Formula  Space group  Theory  Result
indium sesquitelluride  I4$_{1}$md, No. 109  PET-OMat-S (machine-learned potential)  volume of the conventional unit cell (Z = 4) 882.0 Å³
MoZr$_{2}$HfN$_{4}$  Pmmm, No. 47  GAM  unit cell volume (Z = 1) 93.63 Å³
RbCaAt3  P63/mmc  DFT (r2SCAN)  unit cell volume 498.1 Å³; number of atoms in the cell 10; volume per atom 49.81 Å³
Nb$_{5}$Ta$_{4}$  I4/mmm, No. 139  DFT (r2SCAN)  unit cell volume (18 atoms) 324.4 Å³
Cu3BiS4  P-43m  MACE-MPA-0 (machine-learned potential)  volume of the unit cell (Z = 1) 163.9 Å³
Au$_{2}$SiO$_{3}$  P2$_{1}$2$_{1}$2$_{1}$, No. 19  hybrid DFT (HSE06)  unit-cell volume 386.2 Å³; number of formula units Z 4
SnTl$_{2}$HgI$_{4}$  C2/m, No. 12  r2SCAN+SOC  volume of the conventional unit cell 632.2 Å³; number of formula units Z 2
AlScTe$_{3}$  P3m1, No. 156  PBE+D3(BJ)  volume of the conventional unit cell (5 atoms) 150.9 Å³